DFT results

Q: What does r²SCAN+rVV10 give for barium tetrathiophosphate (Ba₃P₂S₈) (R-3m)?
A: The number of 5p electrons per barium atom in filled states is 6.0, the centroid of the occupied Ba 5p PDOS (E_VBM = 0) is -12.23 eV, the number of 3p electrons per phosphorus atom in filled states is 2.8, the number of 3p electrons per sulfur atom in filled states is 4.9 and the centroid of the occupied S 3p PDOS (E_VBM = 0) is -2.12 eV.

Task: estimate the r²SCAN+rVV10 result for Ba₆Te₃Se₂S (C2/m).
Answer: number of 4p electrons per selenium atom in filled states 5.5, centroid of the occupied Se 4p PDOS (E_VBM = 0) -1.28 eV, number of 3p electrons per sulfur atom in filled states 5.5 and centroid of the occupied S 3p PDOS (E_VBM = 0) -1.41 eV

Task: estimate the r²SCAN+U result for ZnPaMo₂O₈ (I-4).
Answer: number of 4d electrons per molybdenum atom in filled states 3.6, centroid of the occupied Mo 4d PDOS (E_VBM = 0) -4.50 eV, number of 2p electrons per oxygen atom in filled states 4.8 and centroid of the occupied O 2p PDOS (E_VBM = 0) -4.17 eV

Q: What does DFT (r2SCAN) give for cobalt diphosphide (CoP₂) (P2₁/c)?
A: The number of 3d electrons per cobalt atom in filled states is 7.9, the centroid of the occupied Co 3d PDOS (E_VBM = 0) is -2.33 eV, the number of 3p electrons per phosphorus atom in filled states is 3.4 and the centroid of the occupied P 3p PDOS (E_VBM = 0) is -4.07 eV.

Q: What does DFT (r2SCAN) give for ZrTa14Nb (Cmmm)?
A: The number of 4d electrons per zirconium atom in filled states is 3.2, the occupied Zr 4d band center relative to the Fermi level is -1.68 eV, the number of 5d electrons per tantalum atom in filled states is 4.0, the occupied Ta 5d band center relative to the Fermi level is -1.68 eV, the number of 4d electrons per niobium atom in filled states is 4.4 and the occupied Nb 4d band center relative to the Fermi level is -1.63 eV.

Task: estimate the DFT (r2SCAN) result for La₂PtCuAs₂O₂ (P-4m2).
Answer: number of 2p electrons per oxygen atom in filled states 4.7 and occupied O 2p band center relative to the Fermi level -3.94 eV

Task: estimate the DFT (r2SCAN) result for Y₃Mg₂Ag₃ (Immm).
Answer: number of 4d electrons per yttrium atom in filled states 2.2, occupied Y 4d band center relative to the Fermi level -1.81 eV, number of 4d electrons per silver atom in filled states 9.8 and occupied Ag 4d band center relative to the Fermi level -5.27 eV

Q: What does r²SCAN+rVV10 give for K₃CeU₃Se₈ (R-3m)?
A: The number of 3p electrons per potassium atom in filled states is 6.0, the occupied K 3p band center relative to the Fermi level is -14.79 eV, the number of 5d electrons per cerium atom in filled states is 1.8, the number of 4f electrons per cerium atom in filled states is 1.2, the occupied Ce 4f band center relative to the Fermi level is -0.43 eV and the number of 6d electrons per uranium atom in filled states is 2.1.

Task: estimate the DFT (r2SCAN) result for ScFe₂C₂ (Fddd).
Answer: number of 3d electrons per scandium atom in filled states 1.8, occupied Sc 3d band center relative to the Fermi level -3.06 eV, number of 3d electrons per iron atom in filled states 6.7, occupied Fe 3d band center relative to the Fermi level -2.73 eV, number of 2p electrons per carbon atom in filled states 3.4 and occupied C 2p band center relative to the Fermi level -5.14 eV

Task: estimate the DFT (r2SCAN) result for TaMoNi₆ (Pmm2).
Answer: number of 5d electrons per tantalum atom in filled states 4.1, occupied Ta 5d band center relative to the Fermi level -3.41 eV, number of 4d electrons per molybdenum atom in filled states 5.4, occupied Mo 4d band center relative to the Fermi level -3.31 eV, number of 3d electrons per nickel atom in filled states 8.8 and occupied Ni 3d band center relative to the Fermi level -2.30 eV

Q: What does r²SCAN+rVV10 give for Cs₅NbS₄F₂ (Amm2)?
A: The number of 2p electrons per fluorine atom in filled states is 5.9 and the centroid of the occupied F 2p PDOS (E_VBM = 0) is -2.35 eV.

Task: estimate the r²SCAN+rVV10 result for Cs₃AlTe₃ (P2₁/c).
Answer: number of 5p electrons per cesium atom in filled states 6.0, centroid of the occupied Cs 5p PDOS (E_VBM = 0) -8.38 eV, number of 3p electrons per aluminum atom in filled states 1.9, number of 5s electrons per tellurium atom in filled states 1.7, centroid of the occupied Te 5s PDOS (E_VBM = 0) -9.75 eV and number of 5p electrons per tellurium atom in filled states 4.9